According to r2SCAN meta-GGA, NiAl with Cu on 1 of 10 Ni sites has a (V_compound − V_elements)/V_elements of -10.73 %, a formation enthalpy of -0.6377 eV/atom and an E(compound) − E(competing phases) of 0.0021 eV/atom.
According to r2SCAN meta-GGA, Pd3Zn3Al2 (P-62m) has an E_hull of 77 meV/atom, a cohesive energy of the solid of 3.56 eV/atom, a total DOS at the Fermi energy of 0.24 per eV per atom, a bare Sommerfeld coefficient of 4.56 mJ/(mol K²) and a theoretical density of 8.13 g cm⁻³.
According to r2SCAN meta-GGA, NbRhAl (#194) has an E_hull of 91 meV/atom, a cohesive energy of the solid of 5.85 eV/atom, a total DOS at the Fermi energy of 0.42 per eV per atom, a bare Sommerfeld coefficient of 3.00 mJ/(mol K²) and a theoretical density of 8.12 g cm⁻³.
According to r2SCAN meta-GGA, ZrV₂Se₄ (#8) has a constant-volume heat capacity at 50 K of 45.5 J/(mol K), a constant-volume heat capacity at 100 K of 109.9 J/(mol K), a constant-volume heat capacity at 200 K of 153.3 J/(mol K), a constant-volume heat capacity at 298 K of 164.5 J/(mol K), a constant-volume heat capacity at 600 K of 172.2 J/(mol K) and a constant-volume heat capacity at 1000 K of 173.6 J/(mol K).
According to r2SCAN+rVV10, Hg₂CdSe₂S (#36) has a constant-volume heat capacity at 50 K of 71.4 J/(mol K), a constant-volume heat capacity at 100 K of 110.4 J/(mol K), a constant-volume heat capacity at 200 K of 136.8 J/(mol K), a constant-volume heat capacity at 298 K of 143.4 J/(mol K), a constant-volume heat capacity at 600 K of 148.2 J/(mol K) and a constant-volume heat capacity at 1000 K of 148.8 J/(mol K).
At the r2SCAN meta-GGA level, Co₁₂Ni₁₇ (#217) shows an E_hull of 82 meV/atom, a cohesive energy of the solid of 4.62 eV/atom, a total DOS at the Fermi energy of 0.79 per eV per atom, a bare Sommerfeld coefficient of 54.2 mJ/(mol K²) and a theoretical density of 9.04 g cm⁻³.
At the r2SCAN meta-GGA level, Pb₂(CO₃)Cl₂ (#127) shows a constant-volume heat capacity at 50 K of 70.4 J/(mol K), a constant-volume heat capacity at 100 K of 112.8 J/(mol K), a constant-volume heat capacity at 200 K of 141.6 J/(mol K), a constant-volume heat capacity at 298 K of 155.2 J/(mol K), a constant-volume heat capacity at 600 K of 179.2 J/(mol K) and a constant-volume heat capacity at 1000 K of 190.4 J/(mol K).
At the r2SCAN+U level, Cr(SeO₃)F (#2) shows a phonon entropy at 50 K of 6.0 J/(mol K), a phonon entropy at 100 K of 26.4 J/(mol K), a phonon entropy at 200 K of 73.2 J/(mol K), a phonon entropy at 298 K of 113.4 J/(mol K), a phonon entropy at 600 K of 202.2 J/(mol K) and a phonon entropy at 1000 K of 274.8 J/(mol K).
According to r2SCAN, harmonic, at constant volume, ScAg2In4 (P4/mmm) (element: Ag, at: R) has a C_V(298 K) from r2SCAN harmonic phonons of 170.1 J/(mol K).
According to r2SCAN+rVV10, CsErZnSe₃ (#63) has a constant-volume heat capacity at 50 K of 67.8 J/(mol K), a constant-volume heat capacity at 100 K of 114.6 J/(mol K), a constant-volume heat capacity at 200 K of 138.6 J/(mol K), a constant-volume heat capacity at 298 K of 144.6 J/(mol K), a constant-volume heat capacity at 600 K of 148.2 J/(mol K) and a constant-volume heat capacity at 1000 K of 149.4 J/(mol K).
According to r2SCAN, quasi-harmonic to first order, at constant pressure, with the electrons' part, if any, ZrSn₂O₆ (#65) has a r2SCAN isobaric heat capacity at 300 K of 170.1 J/(mol K).
At the PBEsol+DMFT level, Ti₃TaTl₂C₂ (#156) (at 6 GPa) shows a γ of 7.008 mJ/(mol K²).
At the r2SCAN meta-GGA level, CrPd14Te (P4/mmm) shows an E_hull of 25 meV/atom, a cohesive energy of the solid of 4.05 eV/atom, a total DOS at the Fermi energy of 1.15 per eV per atom, a bare Sommerfeld coefficient of 43.5 mJ/(mol K²), a theoretical density of 11.36 g cm⁻³ and a formation enthalpy with spin-orbit coupling of -0.095 eV/atom.
According to r2SCAN meta-GGA, Ti2Rh9Pd (P4/mmm) has an E_hull of 31 meV/atom, a cohesive energy of the solid of 5.63 eV/atom, a total DOS at the Fermi energy of 0.87 per eV per atom, a bare Sommerfeld coefficient of 24.5 mJ/(mol K²) and a theoretical density of 11.17 g cm⁻³.
At the PBEsol+DMFT level, a (100)-cut slab of Cr₅Mn (about 13 Å thick ({100} on the underlying cubic axes), with Ti for the outermost Cr) shows a γ of 21.966 mJ/(mol K²).
At the PBEsol+DMFT level, Cu₂FeGe₃ (#65) shows a γ of 15.228 mJ/(mol K²).